crystal, symmetry, case, functional, remark, result
Hf3Pd4Si4, "Immm, orthorhombic", on the lattice of Nb3Pd4Si4, rVV10, "doubtful: the average over energy may be far from the value at the Fermi level itself, and can even change the other way", density of states within about 0.4 eV of the Fermi level 0.337 states/eV per atom
ordered Ba0.5Sr0.5Zn2, "Immm, orthorhombic", -, PET-OMat-S (machine-learned potential), without LO-TO splitting, highest zone-center phonon frequency 139 cm-1
Ca2VO4Cl, "Pbcm, orthorhombic", -, r²SCAN, -, highest polar longitudinal frequency 938 cm-1
Sr2CuAs2O8, C2/m, temperature: 300, HSE, -, share of the heat-carrying phonons' scattering that is by four-phonon collisions at 300 K by the Boltzmann equation in HSE06 4.0 %; free path beyond which half of the heat is carried at 300 K by the Boltzmann equation in HSE06 34.0 nm
Ti2Fe3Al, P63/mmc, -, r²SCAN, -, plasma frequency 2.90 eV; rms Fermi velocity 3.17 ×10⁵ m/s; resistivity times mean free path 19.8 ×10⁻¹⁶ Ω m²; lowest plasma frequency 2.52 eV; highest plasma frequency 3.53 eV; resistivity times mean free path along best axis 13.3 ×10⁻¹⁶ Ω m²
CaO, P63/mmc, at 300 K, r²SCAN, -, cubic forces at classical thermal displacements percent of harmonic 16; four phonon percent of heat carrying phonons scattering 6; tunnelling percent of conductivity 0.00
Ba2Co5Ge4, "C2/m, monoclinic", -, r²SCAN, -, net magnetic moment 0.00 μB/atom
(11-20) vanadium aluminium carbide surface, "R3m, rhombohedral", 4.3 Å film, GGA-PBEsol, -, work function 4.16 eV
Mn15O20Br6, "Fm-3m, cubic", -, r2SCAN+U, -, isochoric specific heat at 298 K 0.491 J/(g K)
Sr8SbP4, "C2/m, monoclinic", -, r2SCAN+rVV10, -, states at the Fermi level per eV per atom of its element (Sr 4d) 0.091; states at the Fermi level per eV per atom of its element (Sb 5s) 0.006; states at the Fermi level per eV per atom of its element (Sb 5p) 0.093; states at the Fermi level per eV per atom of its element (P 3p) 0.041
trigonal Ge2Sb2Te5(0001)/orthorhombic Au2O3(110) stack, -, -, r2SCAN+rVV10, -, shortest distance across 1.90 Å; interface dipole -1.41 eV
C7H8CuIN2O2, P-1, -, HSE, -, theoretical least direct gap 2.39 eV; theoretical band gap with spin-orbit coupling 2.27 eV; theoretical least direct gap with spin-orbit coupling 2.29 eV
ScCo2NiB, "P4/mmm, tetragonal", -, r²SCAN, -, "electrons per atom (filled shells, Sc 3d) 1.9; band centre from the Fermi level (filled shells, Sc 3d) -2.41 eV; electrons per atom (filled shells, Co 3d) 7.8; band centre from the Fermi level (filled shells, Co 3d) -2.29 eV; electrons per atom (filled shells, Ni 3d) 8.8; band centre from the Fermi level (filled shells, Ni 3d) -2.28 eV"
C10H12FeN6O2PdS4, "P-1, triclinic", -, r2SCAN+rVV10, -, elastic constant (C45) -3.6 GPa; elastic constant (C46) -3.1 GPa; elastic constant (C56) 2.6 GPa
Ge3Si2O(PO4)6, "P-31c, trigonal", -, r²SCAN, -, elastic constant (C11) 152 GPa; elastic constant (C12) 13.6 GPa; elastic constant (C13) 56.0 GPa; elastic constant (C33) 193 GPa; elastic constant (C44) 55.3 GPa; elastic constant (C15) -1.3 GPa
Cmcm CrB(111) on P4/nmm InBi(001), -, -, r2SCAN+rVV10, -, work of separation 1.07 J/m²; shortest distance across 2.40 Å; contact potential 0.67 eV